Simulation summary

formula, space group, theory, Ti 3d PDOS per atom integrated over occupied states, occupied Ti 3d band centre relative to E_F [eV], Ir 5d PDOS per atom integrated over occupied states, occupied Ir 5d band centre relative to E_F [eV], Cu 3d PDOS per atom integrated over occupied states, occupied Cu 3d band centre relative to E_F [eV]
AlGa₂CuIr₂Ti₃, Amm2, r²SCAN, 2.8, -2.40, 8.0, -3.56, 9.6, -4.18